Compound & Space group & Theory & Smallest principal value of intrinsic σ/τ at 300 K [×10¹⁸ per Ω m s] & Smallest principal value of intrinsic σ/τ at 600 K [×10¹⁸ per Ω m s] & Smallest principal value of intrinsic σ/τ at 900 K [×10¹⁸ per Ω m s] \\
\hline
ordered AuSe0.5S0.5 & Cm & HSE06 + SOC & 9.5e-06 & 0.0084 & 0.11 \\